{"compound": "B1 ZrN", "method": "PBE", "unit-cell volume [Å³]": 96.99, "number of atoms in the cell": 8}